Simulation summary

| formula | symmetry | functional | volume of the conventional unit cell (Z = 2) [Å³] | volume per atom [Å³] |
|---|---|---|---|---|
| SrMg2SnSi | I4mm | r2SCAN | 253.0 | 25.30 |